Computed values

Rh5Ge2Si (Pbam), (100) surface, 10.7 Å film / r2SCAN / average nearest-neighbor distance 2.417 Å / film thickness (nucleus to nucleus) 9.654 Å / minimum interatomic distance 2.357 Å
B2Ru5Sc2V (P4/mbm, #127) / r2SCAN / L* 80 / a* (CIELAB colour) -1 / b* coordinate in CIELAB colour space 1 / metric chroma C*ab 1
CeI6Y2 (C2/m, #12) / r²SCAN+rVV10 / density-of-states mass md* for holes 11 m_0 / effective valence band density of states (300 K) 9.5e+20 cm^-3 / energy offset ΔE to the next same-spin valence band 0.00 eV
Ga2GeMn2(201) surface (C2/m, #12), terminated by Ga over Mn / r2SCAN / vertical relaxation of surface gallium (negative towards the centre of the slab) -0.22 Å
C12H15Cl2O4P (P2_1, #4) / r²SCAN+rVV10 / DOS effective mass md* of the conduction band 8.4 m_0 / effective density of states at the conduction band edge at 300 K 6.1e+20 cm^-3 / CB1–CB2 separation 0.00 eV / hole effective mass mp* 16 m_0 / density-of-states mass md* for holes 15 m_0 / effective valence band density of states (300 K) 1.5e+21 cm^-3
CEu2GeIr2 (Immm, #71) / r2SCAN / optical absorption per unit volume of a small spherical particle in water between 400 and 700 nm 21 μm²/μm³ / optical absorption per unit volume of a small spherical particle in water between 700 and 1350 nm 6.7 μm²/μm³
Al2O3 (C2/c, #15) / r²SCAN with spin–orbit coupling / SOC-induced valence-band spin splitting 0.00 meV / coefficient α of the SOC-induced valence-band spin splitting 0.00 eV Å / spin splitting of the conduction band 0.00 meV / spin-splitting coefficient αCB 0.00 eV Å
ordered K0.5Li0.5LaBr4 (P2/m, #10) / r²SCAN+rVV10 / ΔE(VB1–VB2) 0.00 eV
GeO6TaY (P312, #149) / PBEsol / energy relative to the ordered P-31c structure 1.959 meV/atom
Ti3Ni2Cu3 (P-62m) / r2SCAN / Bader volume averaged over Ti sites 9.9 Å3 / Bader volume averaged over Ni sites 15.3 Å3 / Bader volume averaged over Cu sites 15.7 Å3
Cl4Cs2Mg (Pnma, #62) / r²SCAN+rVV10 / square root of the a-axis mean-square displacement of Cl at 298 K 0.184 Å / rms displacement u_rms of Cl along [010] at T = 298 K 0.220 Å / root mean square atomic displacement (Cl, ∥ c, 298 K) 0.230 Å
As2S5 (Fdd2, #43), electron carriers / HSE06 with spin–orbit coupling / 900 K Seebeck coefficient when doped to 1e+18 carriers per cubic centimeter -709 uV/K / 900 K Seebeck coefficient when doped to 1e+19 carriers per cubic centimeter -511 uV/K / 900 K Seebeck coefficient when doped to 1e+20 carriers per cubic centimeter -314 uV/K / 900 K Seebeck coefficient when doped to 1e+21 carriers per cubic centimeter -126 uV/K
P2Pd15 (R-3, #148) / r2SCAN / λe-ph 0.15 / Σλ_ν/λ for the three lowest phonon branches (ν = 1–3) 21 % / superconducting transition temperature 0.00 K / Tc^aniso 0.00 K / electronic specific heat coefficient γ including electron-phonon enhancement 15 mJ/(K² mol of formula units) / total density of states at EF (spin up + spin down) 0.33 per eV per atom
InMg2N4P (Pmn2_1, #31), Fe substituting for Mg (Fe_Mg) / HSE06 / transition level ε(1+/0) measured from the VBM 1.65 eV / transition level ε(1+/0) measured down from the CBM 1.57 eV
monoclinic Ga2O3, Ge substituting for Ga (Ge_Ga), Wyckoff 4i, at 0.09 0 0.29 in direct coordinates / DD-RSH-CAM (remark: further charges may be stable) / transition level ε(1+/0) measured from the VBM 5.70 eV / transition level ε(1+/0) measured down from the CBM 0.03 eV; vs experiment: Ga2O3 (β, C2/m): defect level below the conduction band = 17.5 meV (for Ge, donor)
NbW5 (Cmmm, #65) / r2SCAN / optical absorption per unit volume of a small spherical particle in water between 400 and 700 nm 11 μm²/μm³ / optical absorption per unit volume of a small spherical particle in water between 700 and 1350 nm 4.4 μm²/μm³
mawbyite (As2Fe2H2O10Pb) / r²SCAN+U / phonon cutoff frequency 3489 cm⁻¹ / highest zone-centre LO frequency 3489 cm⁻¹ / average phonon frequency 524 cm⁻¹ / θD (from mean phonon frequency) 1005 K / largest phonon band gap 2420 cm⁻¹ / phonon zero-point energy EZP 97.4 meV/atom
Ca2Ga12Pt7 (P-6, #174) / r2SCAN / formation energy per atom -0.74 eV/atom
AgLaTe2 (P2_1/c, #14) / MPB, on r²SCAN with the gap of HSE06 / min. pitch of two adjacent waveguides operating at 1310 nm 914 nm
CoIr10Ni (I4/mmm, #139) / r2SCAN / min. optical phonon freq. at Γ (imag. as negative) 79.11 cm⁻¹
CuFeSe2 (P-4m2) / r²SCAN+rVV10 (remark: not the ground state; without LO-TO splitting) / highest Γ-point phonon frequency 268 cm⁻¹
Pd3Ni3Ge2Si (P31m), neutral Ge-on-Ni antisite, 27-atom cell / optPBE-vdW / density of electronic states g(E) within roughly 0.4 eV on either side of the Fermi level 0.304 states/eV per atom
P4_2/mnm magnesium fluoride (100) covered by P4/nmm praseodymium oxyiodide (001) / r²SCAN+rVV10 / ideal work of separation 0.144 J m-2 / shortest nearest-neighbor distance across the interface 3.20 Å / interface dipole Δ 0.0165 eV
Ti3Pd4As4 (Pm) / r2SCAN / elastic stiffness C44 48.8 GPa / elastic stiffness C55 50.5 GPa / elastic stiffness C66 71.4 GPa / elastic stiffness C15 1.6 GPa / elastic stiffness C25 -1.4 GPa / elastic stiffness C35 4.6 GPa
OsTm3 (Pnma, #62) / r2SCAN / elastic stiffness C11 118 GPa / elastic stiffness C12 57.0 GPa / elastic stiffness C13 62.5 GPa / elastic stiffness C22 121 GPa / elastic stiffness C23 45.7 GPa / elastic stiffness C33 109 GPa
Al3GeSr (I4mm, #107) / r2SCAN / 450 nm reflectance 55 % / 550 nm reflectance 60 % / 633 nm reflectance 56 % / 650 nm reflectance 56 %
AuCa2Sn (P4/mmm, #123), 119Sn Mössbauer spectrum / r2SCAN / Sn isomer shift relative to CaSnO3 or SnO2 2.13 mm/s / tin quadrupole splitting Δ -1.35 mm/s / main component Vzz of the EFG tensor at Sn 16.3 ×10²¹ V/m² / electric field gradient asymmetry η at the tin nucleus 0.00
P2Se6Zn2 (R-3, #148), valence-band holes / HSE06 with spin–orbit coupling / maximum power factor divided by relaxation time at 300 K 16 ×10¹⁰ W/(m K² s) / maximum power factor divided by relaxation time at 600 K 29 ×10¹⁰ W/(m K² s) / maximum power factor divided by relaxation time at 900 K 38 ×10¹⁰ W/(m K² s)
Al2As4GaLiSn (R3m, #160) / r2SCAN / G 28 GPa / elastic modulus 70 GPa
N2SSc4Si (P-6m2, #187) / r2SCAN / calculated Eg 0.00 eV
O4Sc2Sr (Fd-3m, #227) / r2SCAN / ΔE(VB1–VB2) 0.00 eV
CrEr3S6 (Pnnm, #58) / r2SCAN / absolute difference between majority- and minority-spin VBM energies 0.02 eV / energy separation between the spin-up and spin-down conduction band minima 0.38 eV